At the r2SCAN+SOC level, n-type carriers in monoclinic zinc tantalum oxide (Zn₂Ta₂O₇) (space group C2/c, no. 15) shows a highest power factor over relaxation time (300 K) of 6.2 ×10¹⁰ W/(m K² s), a highest power factor over relaxation time (600 K) of 11 ×10¹⁰ W/(m K² s) and a highest power factor over relaxation time (900 K) of 12 ×10¹⁰ W/(m K² s).

At the HSE06+SOC level, n-type carriers in r-BS shows a highest power factor over relaxation time (300 K) of 52 ×10¹⁰ W/(m K² s), a highest power factor over relaxation time (600 K) of 120 ×10¹⁰ W/(m K² s) and a highest power factor over relaxation time (900 K) of 180 ×10¹⁰ W/(m K² s).

According to HSE06+SOC, p-type conduction in layered perovskite Ca₂Nb₂O₇ (space group P2₁, no. 4) (remark: The holes are so heavy that they may hop rather than move in bands, which the calculation assumes) has a highest power factor over relaxation time (300 K) of 5.2 ×10¹⁰ W/(m K² s).

According to r2SCAN+SOC, p-type conduction in monoclinic zirconium tin fluoride (ZrSnF₆) (space group P2/c, no. 13) has a highest power factor over relaxation time (with a coefficient of at least 100 microvolt per K, 300 K) of 6.9 ×10¹⁰ W/(m K² s).

At the HSE06+SOC level, holes in C2H5LiS (space group P21/c) shows a highest power factor over relaxation time (300 K) of 16 ×10¹⁰ W/(m K² s), a highest power factor over relaxation time (600 K) of 15 ×10¹⁰ W/(m K² s) and a highest power factor over relaxation time (900 K) of 13 ×10¹⁰ W/(m K² s).

According to r2SCAN+SOC, n-type carriers in 4H-SnS₂ (space group P6₃mc, no. 186) has a highest power factor over relaxation time (with a coefficient of at least 100 microvolt per K, 600 K) of 28 ×10¹⁰ W/(m K² s).

According to r2SCAN+SOC, n-type carriers in orthorhombic silver tantalum sulfide (AgTaS₃) (space group Cmcm, no. 63) (remark: The undoped crystal's own electrons and holes change the coefficient by 10 μV/K or more up to 10¹⁹ per cm³ at 300 K, up to 10²⁰ at 600 K and up to 10²⁰ at 900 K, and the second set's often at heavier doping and lower temperature too. Those values, of which some even have their sign reversed, hang on the gap, and on giving electrons and holes the same relaxation time. r2SCAN usually makes a gap too narrow. HSE06 gives these bands a gap of 0.41 eV) has a highest power factor over relaxation time (with a coefficient of at least 100 microvolt per K, 300 K) of 2.6 ×10¹⁰ W/(m K² s), a highest power factor over relaxation time (with a coefficient of at least 100 microvolt per K, 600 K) of 8.2 ×10¹⁰ W/(m K² s) and a highest power factor over relaxation time (with a coefficient of at least 100 microvolt per K, 900 K) of 19 ×10¹⁰ W/(m K² s).

At the r2SCAN+SOC level, n-type carriers in orthorhombic sodium sulfide (Na₂S₅) (space group Pnma, no. 62) shows a highest power factor over relaxation time (300 K) of 14 ×10¹⁰ W/(m K² s), a highest power factor over relaxation time (600 K) of 26 ×10¹⁰ W/(m K² s) and a highest power factor over relaxation time (900 K) of 30 ×10¹⁰ W/(m K² s).

According to HSE06+SOC, p-type conduction in triclinic ZrC₅H₅Br₃ (space group P1̄, no. 2) has a highest power factor over relaxation time (300 K) of 5.0 ×10¹⁰ W/(m K² s), a highest power factor over relaxation time (600 K) of 7.2 ×10¹⁰ W/(m K² s) and a highest power factor over relaxation time (900 K) of 7.2 ×10¹⁰ W/(m K² s).

At the HSE06+SOC level, n-type carriers in barite-type CsClO₄ shows a highest power factor over relaxation time (300 K) of 3.0 ×10¹⁰ W/(m K² s), a highest power factor over relaxation time (600 K) of 8.3 ×10¹⁰ W/(m K² s) and a highest power factor over relaxation time (900 K) of 15 ×10¹⁰ W/(m K² s).

According to r2SCAN+SOC, electrons in AlF3 (space group Pm-3m) has a highest power factor over relaxation time (300 K) of 3.2 ×10¹⁰ W/(m K² s), a highest power factor over relaxation time (600 K) of 8.9 ×10¹⁰ W/(m K² s) and a highest power factor over relaxation time (900 K) of 16 ×10¹⁰ W/(m K² s).

According to r2SCAN+SOC, holes in Ba3SrTa2O9 (space group P63/m) (remark: The holes are so heavy that they may hop rather than move in bands, which the calculation assumes) has a highest power factor over relaxation time (300 K) of 7.8 ×10¹⁰ W/(m K² s), a highest power factor over relaxation time (600 K) of 7.7 ×10¹⁰ W/(m K² s) and a highest power factor over relaxation time (900 K) of 7.8 ×10¹⁰ W/(m K² s).